Computed values

cubic CuZn (#198) / DFT (r2SCAN) / calculated energy gap: 0.00 eV; vs lab value: CuZn (Pm-3m): band gap 0 eV (metallic, no gap)
monoclinic TaMo$_2$C$_2$ (#12), NSP calculation / DFT (r2SCAN) / volume per atom: 12.0 Å^3/atom